Calculated properties

crystal	space group	theory	result
trigonal C5CrSn4	#156	PET-OMat-S (machine-learned potential)	GH 78.69 GPa; VRH-averaged elastic modulus E 195.9 GPa; elastic stiffness c11 256.9 GPa; elastic stiffness c12 78.77 GPa; elastic stiffness c13 53.30 GPa; elastic stiffness c33 268.3 GPa
AuScOSe	P2221	r2SCAN shifted to the HSE06 gap	long-wavelength index of refraction 2.65; optical permittivity ε_opt 7.01; index of refraction at 589 nm 2.93; zero-frequency electronic birefringence Δn(0) 0.017; Δn(589 nm) 0.141; energy at which direct absorption first reaches 1 per micrometre 2.43 eV
rhombohedral ordered InP0.25As0.25Sb0.5	#160	LDA	atomic volume 30 Å^3/atom
monoclinic Ba6I3IrP2	#12	r2SCAN+rVV10	Vzz(P) 1.55 ×10²¹ V/m²; asymmetry parameter of the electric field gradient at P 0.01